DFT results

We ran r2SCAN meta-GGA on Hf2ZrCoCu2Al3 (Amm2) and found that its Drude plasma frequency is 2.86 eV, its rms electron group velocity at EF is 2.84 ×10⁵ m/s, its product of electrical resistivity ρ and carrier mean free path λ is 18.3 ×10⁻¹⁶ Ω m², its lowest free-carrier plasma energy is 2.46 eV, its max. plasma freq. is 3.51 eV and its product of resistivity and electron mean free path along the most favourable axis is 13.4 ×10⁻¹⁶ Ω m².
When Sc6AgTe2 (P-62m) is calculated with r2SCAN meta-GGA, the Drude plasma frequency is 2.38 eV, the rms electron group velocity at EF is 2.34 ×10⁵ m/s, the product of electrical resistivity ρ and carrier mean free path λ is 23.0 ×10⁻¹⁶ Ω m², the lowest free-carrier plasma energy is 1.25 eV, the max. plasma freq. is 3.72 eV and the product of resistivity and electron mean free path along the most favourable axis is 10.0 ×10⁻¹⁶ Ω m².
We ran r2SCAN meta-GGA on La4Mg7Si6 (C2/m) and found that its Drude plasma frequency is 1.90 eV, its rms electron group velocity at EF is 3.09 ×10⁵ m/s, its product of electrical resistivity ρ and carrier mean free path λ is 45.7 ×10⁻¹⁶ Ω m², its lowest free-carrier plasma energy is 1.43 eV, its max. plasma freq. is 2.33 eV and its product of resistivity and electron mean free path along the most favourable axis is 32.1 ×10⁻¹⁶ Ω m².
When Ba2RuZnN (P4/mmm) is calculated with r²SCAN+rVV10, the Drude plasma frequency is 4.46 eV, the rms electron group velocity at EF is 6.16 ×10⁵ m/s, the product of electrical resistivity ρ and carrier mean free path λ is 15.7 ×10⁻¹⁶ Ω m², the lowest free-carrier plasma energy is 3.63 eV, the max. plasma freq. is 5.78 eV and the product of resistivity and electron mean free path along the most favourable axis is 10.3 ×10⁻¹⁶ Ω m².
We ran r2SCAN meta-GGA on GdCo9Si4 (I4/mcm) and found that its Drude plasma frequency is 2.31 eV, its rms electron group velocity at EF is 2.74 ×10⁵ m/s, its product of electrical resistivity ρ and carrier mean free path λ is 28.9 ×10⁻¹⁶ Ω m², its lowest free-carrier plasma energy is 2.23 eV, its max. plasma freq. is 2.48 eV and its product of resistivity and electron mean free path along the most favourable axis is 25.8 ×10⁻¹⁶ Ω m².
When Ni4AuS8 (F-43m) is calculated with r2SCAN meta-GGA, the Drude plasma frequency is 2.20 eV, the rms electron group velocity at EF is 2.57 ×10⁵ m/s and the product of electrical resistivity ρ and carrier mean free path λ is 28.7 ×10⁻¹⁶ Ω m².
When Sr2NiRh3Sn4 (P-4m2) is calculated with r2SCAN meta-GGA, the Drude plasma frequency is 4.04 eV, the rms electron group velocity at EF is 4.53 ×10⁵ m/s, the product of electrical resistivity ρ and carrier mean free path λ is 14.5 ×10⁻¹⁶ Ω m², the lowest free-carrier plasma energy is 2.52 eV, the max. plasma freq. is 4.61 eV and the product of resistivity and electron mean free path along the most favourable axis is 11.1 ×10⁻¹⁶ Ω m².
When Ti4RhIr (C2/m) is calculated with r2SCAN meta-GGA, the Drude plasma frequency is 3.84 eV, the rms electron group velocity at EF is 4.64 ×10⁵ m/s, the product of electrical resistivity ρ and carrier mean free path λ is 15.6 ×10⁻¹⁶ Ω m², the lowest free-carrier plasma energy is 3.15 eV, the max. plasma freq. is 4.17 eV and the product of resistivity and electron mean free path along the most favourable axis is 13.3 ×10⁻¹⁶ Ω m².
When CsCo2Se3 (Cmcm) is calculated with r²SCAN+rVV10, the Drude plasma frequency is 0.69 eV, the rms electron group velocity at EF is 1.86 ×10⁵ m/s, the product of electrical resistivity ρ and carrier mean free path λ is 206 ×10⁻¹⁶ Ω m², the lowest free-carrier plasma energy is 0.25 eV, the max. plasma freq. is 1.15 eV and the product of resistivity and electron mean free path along the most favourable axis is 78.7 ×10⁻¹⁶ Ω m².
We ran r²SCAN+rVV10 on ordered Ba0.5Sr1.5Cu (C2/m) and found that its Drude plasma frequency is 2.04 eV, its rms electron group velocity at EF is 3.13 ×10⁵ m/s, its product of electrical resistivity ρ and carrier mean free path λ is 40.3 ×10⁻¹⁶ Ω m², its lowest free-carrier plasma energy is 1.89 eV, its max. plasma freq. is 2.24 eV and its product of resistivity and electron mean free path along the most favourable axis is 34.5 ×10⁻¹⁶ Ω m².
When Cu3CrS4 (I-42m) is calculated with r2SCAN meta-GGA, the Drude plasma frequency is 2.02 eV, the rms electron group velocity at EF is 2.45 ×10⁵ m/s, the product of electrical resistivity ρ and carrier mean free path λ is 31.5 ×10⁻¹⁶ Ω m², the lowest free-carrier plasma energy is 1.53 eV, the max. plasma freq. is 2.23 eV and the product of resistivity and electron mean free path along the most favourable axis is 26.5 ×10⁻¹⁶ Ω m².
When Ti5CoGa4 (P4/mmm) is calculated with r2SCAN meta-GGA, the Drude plasma frequency is 3.41 eV, the rms electron group velocity at EF is 3.27 ×10⁵ m/s, the product of electrical resistivity ρ and carrier mean free path λ is 14.8 ×10⁻¹⁶ Ω m², the lowest free-carrier plasma energy is 1.64 eV, the max. plasma freq. is 4.01 eV and the product of resistivity and electron mean free path along the most favourable axis is 10.8 ×10⁻¹⁶ Ω m².